First-principles data

r2SCAN+SOC gives electrons in the conduction band of Ba2HfO6Sn in No. 225 a highest power factor normalised by the relaxation time at 300 K with a Seebeck coefficient of magnitude no less than 100 microvolts per K of 9.0 ×10¹⁰ W/(m K² s).
DFT-r2SCAN predicts that FePt5 in No. 123 (parallel spin configuration) has a density of electronic states g(E) within roughly 0.4 eV on either side of the Fermi level of 1.087 states/eV per atom, a spin polarisation near the Fermi level of -6.57 % and a largest local magnetic moment (spin contribution) of 3.260 Bohr magnetons.
r2SCAN+rVV10 with HSE06 band edges gives interstitial Cd in HgCd3Cl8 in R-3m (in equilibrium with the phases into which the crystal would decompose) an E_form at the VBM (q = +2) of -2.72 eV and an E_form at the VBM (q = 0) of 2.95 eV.
r2SCAN+rVV10 predicts that CsGa2Bi2 in I4/mmm has a small-sphere absorption in water over the 400–700 nm range of 13 μm²/μm³ and a small-sphere absorption in water over the 700–1350 nm range of 6.3 μm²/μm³.
r2SCAN+SOC gives electrons in the conduction band of O6Sn5 in No. 14 a Seebeck coefficient at 600 K and a carrier concentration of 1e+18 cm⁻³ of -604 uV/K, a Seebeck coefficient at 600 K and a carrier concentration of 1e+19 cm⁻³ of -406 uV/K, a Seebeck coefficient at 600 K and a carrier concentration of 1e+20 cm⁻³ of -216 uV/K and a Seebeck coefficient at 600 K and a carrier concentration of 1e+21 cm⁻³ of -72 uV/K.
r2SCAN+rVV10 predicts that C11H18CdO10(101) surface in No. 2 (terminated by H (out of H3O) over H2O (out of H3O) and O, from the bulk band edges) has a CBM depth below vacuum of 1.46 eV.
DFT-r2SCAN gives MgTiAgIn in P4mm a heat of formation of -0.11 eV/atom.
DFT-r2SCAN predicts that As2CsGa2O7Rb in No. 44 has a V_zz at the Cs nucleus of 13.6 ×10²¹ V/m², an EFG asymmetry parameter η at the Cs site of 0.69, a magnitude of C_Q(Cs) of 1.12 MHz, a highest Cs NQR frequency of 0.229 MHz, a V_zz at the Rb nucleus of 5.19 ×10²¹ V/m² and an EFG asymmetry parameter η at the Rb site of 0.27.
EAM (force field) predicts that Ti10PdPt in C2/m has a cell volume per atom of 17.4 Å³/atom.
r2SCAN+rVV10 predicts that C10H6Cl6CoN2 in No. 117 has a calculated bandgap of 1.73 eV.
DFT-r2SCAN predicts that CaN4NiTa2 in No. 63 has an interband ε_2 averaged over 800–2500 nm of 12.
DFT-r2SCAN predicts that Tb3Cu4Si4 in Immm has a plasma frequency ω_p of 3.2 eV, a r.m.s. band velocity at the Fermi level of 0.57 ×10⁶ m/s, an electron–phonon coupling-weighted log-average phonon energy ħω_log of 18 meV, a coupling-weighted RMS phonon energy of 24 meV, an electron-phonon coupling constant λ times mean square phonon energy of 99 meV² and a phonon energy at 50% of the integrated e-ph coupling strength λ of 16 meV.
BEEF-vdW predicts that Ni3Si5V3W in No. 160 has a density of electronic states g(E) within roughly 0.4 eV on either side of the Fermi level of 0.709 states/eV per atom, a spin polarisation near the Fermi level of -0.04 % and a largest local magnetic moment (spin contribution) of 0.480 Bohr magnetons.
DFT-r2SCAN gives L12 Pt3Zr in No. 221 a small-sphere absorption in water over the 400–700 nm range of 6.5 μm²/μm³ and a small-sphere absorption in water over the 700–1350 nm range of 1.3 μm²/μm³.
DFT-r2SCAN gives Ga4SnSr2Zn3 in No. 115 a color coordinate L* of 81, an a* of -2, a CIELAB b* of -2 and a CIELAB chroma C* of 3.
DFT-r2SCAN predicts that Au2Ga2Y in No. 129 has an incompressibility of 111 GPa.
DFT-PBEsol predicts that BrCa4ClP2 in No. 10 (remark: doubtful) has an electron band mass of 0.45 m₀.
DFT-r2SCAN predicts that La3Cu4Zn7 in C2/m has a color coordinate L* of 83, an a* of 0.00, a CIELAB b* of 2 and a CIELAB chroma C* of 2.
DFT-r2SCAN gives Au6GaPd2 in No. 2 a palladium 4d density of states at the Fermi energy per eV per palladium atom of 0.33, a gold 5d density of states at the Fermi energy per eV per gold atom of 0.11, a gallium 4s density of states at the Fermi energy per eV per gallium atom of 0.16 and a gallium 4p density of states at the Fermi energy per eV per gallium atom of 0.43.
DFT-r2SCAN predicts that Al3GeW2 in No. 1 has a stiffness matrix element C11 of 351 GPa, a stiffness matrix element C12 of 81.5 GPa, a stiffness matrix element C13 of 84.9 GPa, a stiffness matrix element C22 of 357 GPa, a stiffness matrix element C23 of 83.9 GPa and a stiffness matrix element C33 of 420 GPa.
DFT (LDA) predicts that Co2InU2(100) surface in No. 127 (t_film = 7.3 Å) (remark: doubtful: it includes the strain energy of another functional's geometry) has a surface formation energy of 2.03 J/m^2.
DFT-r2SCAN gives Ge13Rh4Yb3 in No. 223 a n(Ge 4s) per atom summed over filled states of 1.4, a normalized first moment of the occupied Ge 4s projected density of states about E_F of -8.46 eV, a n(Ge 4p) per atom summed over filled states of 2.5 and a normalized first moment of the occupied Ge 4p projected density of states about E_F of -3.46 eV.
DFT-r2SCAN gives B4MgMo in No. 191 a closest B–B contact distance of 1.73 Å, a first-neighbor distance r(Mo–B) of 2.42 Å and a first-neighbor distance r(Mg–B) of 2.50 Å.
r2SCAN+U gives Na2O7RaU2 in No. 139 a magnitude of m_s(U) with SOC of 0.81 Bohr magnetons.